Computed values

Q: What does SevenNet-0 (machine-learned potential) give for cubic perovskite YAlO3 (Pm-3m)?
A: The cell volume V is 51.33 Å³ and the number of atoms in the cell is 5.

Task: estimate the PET-OMat-S (machine-learned potential) result for InCu3NiCo3 (P-6m2).
Answer: cell volume V (8 atoms) 99.64 Å³

Task: estimate the DFT-PBEsol result for CuPt2Co (R3m).
Answer: cell volume V (hexagonal axes) 159.5 Å³ and number of formula units Z 3

Task: estimate the AM05 result for Rh5Ni (P4/mmm).
Answer: cell volume V (Z = 1) 77.33 Å³

Q: What does DFT-PBEsol give for CoAsS (P2_13)?
A: The cell volume V (Z = 4) is 166.9 Å³.

Task: estimate the DFT-r2SCAN result for Pt2B (P6_3/mmc).
Answer: cell volume V (Z = 2) 76.70 Å³ and volume per atom 12.78 Å³

Q: What does DFT-r2SCAN give for GaRhTi2 (Cmmm)?
A: The cell volume V is 121.0 Å³ and the number of formula units Z is 2.

Task: estimate the DFT-PBEsol result for SnPbPCl (P2/m).
Answer: cell volume V 208.2 Å³ and number of formula units Z 2

Task: estimate the DFT-PBEsol result for orthorhombic perovskite TiMgO3 (Pnma).
Answer: cell volume V 195.9 Å³ and number of formula units Z 4

Q: What does SCAN+rVV10 give for normal spinel TiMg2O4?
A: The cell volume V (Z = 8) is 580.8 Å³.

Q: What does DFT-r2SCAN give for BeCu2Mn (Fm-3m)?
A: The cell volume V is 183.5 Å³ and the number of atoms in the cell is 16.

Task: estimate the r²SCAN+D4 result for Al2Bi3Te3I3Br6 (Cm).
Answer: cell volume V 1307 Å³ and number of formula units Z 2

Q: What does DFT-PBE give for Nb3Sr2BaO9 (P4/mmm)?
A: The cell volume V (Z = 1) is 204.3 Å³ and the volume per atom is 13.62 Å³.

Q: What does DFT-r2SCAN give for Cu2BaO2 (I4_1/amd)?
A: The cell volume V (Z = 4) is 329.8 Å³ and the volume per atom is 16.49 Å³.

Task: estimate the r²SCAN+D3(BJ) result for ZrNbI6 (C2/m).
Answer: cell volume V 582.7 Å³ and number of formula units Z 2

Task: estimate the DFT-r2SCAN result for LaScS3 (Pnma).
Answer: cell volume V (20 atoms) 457.6 Å³

Q: What does DFT-PBEsol give for CdMgTe2 (P-4m2)?
A: The cell volume V (4 atoms) is 135.2 Å³.

Q: What does DFT-r2SCAN give for C15 Al2Sc (Fd-3m)?
A: The cell volume V (24 atoms) is 431.5 Å³.

Q: What does DFT-r2SCAN give for Th2Co2In (Cmmm)?
A: The cell volume V is 214.2 Å³ and the number of formula units Z is 2.

Q: What does DFT-PBEsol give for ZnNaO4 (P2/m)?
A: The cell volume V is 64.18 Å³ and the number of atoms in the cell is 6.

Q: What does PET-OMAD-S (machine-learned potential) give for GeSiCSn (P3m1)?
A: The cell volume V (Z = 1) is 73.27 Å³ and the volume per atom is 18.32 Å³.

Task: estimate the DFT (LDA) result for HfSSe (P3m1).
Answer: cell volume V 66.61 Å³, number of formula units Z 1 and volume per atom 22.20 Å³

Q: What does DFT-r2SCAN give for In4AsP2Sb (P-42m)?
A: The cell volume V is 229.1 Å³, the number of atoms in the cell is 8 and the volume per atom is 28.64 Å³.

Q: What does DFT (LDA) give for Sn4AgAuPd4 (Pm)?
A: The cell volume V (Z = 1) is 185.6 Å³.

Q: What does DFT-PBEsol give for Cd3TeS2 (C2)?
A: The cell volume V (24 atoms) is 580.6 Å³.

Task: estimate the DFT-PBEsol result for MgS (P3m1).
Answer: cell volume V (12 atoms) 270.7 Å³

Task: estimate the DFT-r2SCAN result for CuW3 (Immm).
Answer: cell volume V 120.9 Å³ and number of atoms in the cell 8

Q: What does MACE-MPA-0 (machine-learned potential) give for Cr6Al2O (P-3m1) (remark: doubtful: it relaxed to a cell whose proportions differ from the given one's by over 8%)?
A: The cell volume V (Z = 1) is 149.0 Å³.

Q: What does DFT (LDA) give for KC2N2I (C2/m)?
A: The cell volume V is 261.7 Å³ and the number of formula units Z is 2.

Task: estimate the SOGGA11 result for Rh2GeSb (Pmc2_1).
Answer: cell volume V (8 atoms) 138.6 Å³

Task: estimate the optB88-vdW result for Ag4Cu (I4/mmm).
Answer: cell volume V (10 atoms) 164.1 Å³

Task: estimate the DFT-HSE06 result for Li3SbSe4 (I-42m).
Answer: cell volume V (16 atoms) 405.6 Å³